Computed values

| Crystal | Symmetry | System | Functional | Remark | Result |
|---|---|---|---|---|---|
| Pb in Co at 500 K | - | - | r2SCAN | - | Gibbs energy of GB segregation -1.178 eV; solute segregation energy at the strongest trapping site -1.489 eV; lattice volume expansion per solute atom 11.805 Å^3 |
| orthorhombic Ag₂GeTeS₂ | Imm2, No. 44 | F-on-S substitution (F(S)) | r2SCAN+rVV10 with HSE06 band edges | - | ε(+/−) − Ev 0.81 eV; Ec − ε(+/−) 0.17 eV |
| amorphous TiO2 | - | Mo on Ti's site, mean over sites, Fermi level at the valence band's top, against bcc Mo and ω-Ti | r2SCAN | the same calculation in HSE06 failed its lab check; a learned potential made the glass | formation energy of the +2 charge state -0.55 eV; formation energy of the +1 charge state 1.65 eV; formation energy of the 0 charge state 4.26 eV; formation energy of the -1 charge state 7.19 eV |
| monoclinic SrCuTe₂O₆ | C2/c, No. 15 | - | r2SCAN | - | ω_max 806 cm⁻¹; highest zone-center longitudinal optical phonon frequency 805 cm⁻¹; average phonon wavenumber 314 cm⁻¹; Debye temperature from the mean phonon frequency 602 K; largest frequency gap in the phonon band structure 76 cm⁻¹; energy of zero-point lattice vibrations 58.4 meV/atom |
| orthorhombic Sn₃GaV₁₂ | Pmmm, No. 47 | - | r2SCAN | - | avg. Bader charge (V) 0.41 e; avg. Bader charge (Ga) -1.13 e; avg. Bader charge (Sn) -1.27 e |
| orthorhombic SnPtS₃ | Pnma, No. 62 | - | r2SCAN+rVV10 | - | Vzz at the Sn nucleus -17.4 ×10²¹ V/m²; tin electric field gradient (EFG) asymmetry parameter 0.71 |
| monoclinic Ir₄VTa₃ | P2/m, No. 10 | - | r2SCAN | - | Fermi-level DOS projected onto Ta 5d orbitals (per eV per Ta atom) 0.64; Fermi-level DOS projected onto V 3d orbitals (per eV per V atom) 1.11; Fermi-level DOS projected onto Ir 5d orbitals (per eV per Ir atom) 0.31 |
| tetragonal TiMg₂O₄ | P4₁22, No. 91 | - | r2SCAN | signs depend on the cell's orientation | ionic contribution to the electro-optic coefficient r41 -0.34 pm/V |
| tetragonal MoSn₁₁Pb₄Te₁₆ | I4/mmm, No. 139 | - | r2SCAN+rVV10 | - | largest site-resolved magnetic moment 2.06 μB; magnetization 0.02 T |
| orthorhombic CoTiGe | Pnma, No. 62 | - | HSE06 | - | E_f -0.5 eV per atom |
| cubic Al₂₀Cr₂Pr | Fd3̄m, No. 227 | - | r2SCAN | - | local magnetic moment on Pr excluding 4f moments 0.03 μB; local magnetic moment on Cr excluding 4f moments 1.76 μB |
| Sr3Mg4Ge4 | Immm | - | r2SCAN | - | Vzz at the Mg nucleus -0.46 ×10²¹ V/m²; magnesium electric field gradient (EFG) asymmetry parameter 0.91; absolute value of the nuclear quadrupole coupling constant of magnesium 2.24 MHz; highest nuclear quadrupole resonance frequency of magnesium 0.599 MHz |
| tetragonal Fe₃VTi₂ | P4/mmm, No. 123 | - | r2SCAN + spin-orbit coupling | - | magnetic anisotropy energy density -0.20 MJ/m³; magnetic anisotropy energy (MAE) -0.025 meV per magnetic atom; total spin magnetisation (μ₀M_spin) 0.26 T |
| Hf3Zn4Ga2 | C2/m | - | r2SCAN | - | mean Bader atomic volume of hafnium 15.5 Å^3; mean Bader atomic volume of zinc 16.2 Å^3; mean Bader atomic volume of gallium 18.7 Å^3 |
| cubic IrCoMnSi | F4̄3m, No. 216 | - | r2SCAN | - | vibrational Helmholtz energy A_vib at 50 K 41 meV/atom; vibrational Helmholtz energy A_vib at 100 K 39 meV/atom; vibrational Helmholtz energy A_vib at 200 K 26 meV/atom; vibrational Helmholtz energy A_vib at 298 K 3 meV/atom; vibrational Helmholtz energy A_vib at 600 K -109 meV/atom; vibrational Helmholtz energy A_vib at 1000 K -317 meV/atom |
| triclinic C₈H₈N₂O₂S₄Zn | P1̄, No. 2 | - | r2SCAN+rVV10 | - | B0 13 GPa |
| Zr2MoRu5B2 | P4/mbm | - | r2SCAN | - | DOS at EF 0.29 per eV per atom |
| tetragonal Sn₃Ru₄Hf | I4/mmm, No. 139 | - | r2SCAN | - | DOS at the Fermi level (SOC included) 0.20 per eV per atom |
| VRuFe2 | P4/mmm | - | RPA@PBEsol | doubtful: it includes the strain energy of another functional's geometry | E_f 0.0 eV per atom |
| monoclinic Li₃VH₂P₂O₉ | C2/m, No. 12 | - | HSE06 | - | calculated minimum direct band gap 3.47 eV |
| hexagonal In₃IrNi₂Y₃ | P6̄2m, No. 189 | - | r2SCAN | - | Vzz at the In nucleus -1.15 ×10²¹ V/m²; absolute value of the nuclear quadrupole coupling constant of indium 21.4 MHz; highest nuclear quadrupole resonance frequency of indium 3.57 MHz |
| monoclinic Hg₂KRbCl₆ | C2/c, No. 15 | - | r2SCAN+rVV10 | - | V/N 30 Å3/atom |
| ε-InSe | - | - | r2SCAN+D3(BJ) | - | lowest zone-centre optic mode frequency (negative when imaginary) 17.61 cm⁻¹ |
| Ir(001) on MgO(110) (rock salt structure) | - | - | r2SCAN+rVV10 with HSE06 band edges | - | Schottky barrier height for electrons 3.42 eV |
| Sc3Pt4Sn4 | Immm | - | r2SCAN | - | absorptive part of the interband relative permittivity at 3 eV 16; absorptive part of the interband relative permittivity at 5 eV 8.9 |
| monoclinic ordered Bi₂Te₂.₅Se₀.₅ | C2/m, No. 12 | - | HSE06 + spin-orbit coupling | - | S_undoped(300 K) with DOS scattering -55 μV K⁻¹; S_undoped(600 K) with DOS scattering -72 μV K⁻¹; S_undoped(900 K) with DOS scattering -76 μV K⁻¹ |
| cubic Ni₄FeHf | F4̄3m, No. 216 | - | r2SCAN | - | elastic shear modulus 86 GPa |
| tetragonal NiTi₂B₂ | P4/mbm, No. 127 | - | r2SCAN | - | N(E) within ~0.2 eV of EF 0.575 states/eV per atom |
| monoclinic ScGdGe₂O₇ | C2, No. 5 | - | r2SCAN | - | elastic constant C46 30.4 GPa |
| cubic ZnRh₇ | Fm3̄m, No. 225 | - | r2SCAN | - | real relative permittivity (n² − k²) at 633 nm -33; optical dielectric constant (imaginary part, 633 nm) 23 |
| tetragonal GaInPd₂Sr | P4/nmm, No. 129 | - | r2SCAN | - | R(450 nm) 54 %; R(550 nm) 70 %; R(633 nm) 74 %; R(650 nm) 75 % |
| tetragonal RuNiTa₂ | I4/mmm, No. 139 | - | r2SCAN | - | CIELAB lightness L* 82; a* -1; CIE 1976 b* coordinate 1; C* (CIELAB color) 2 |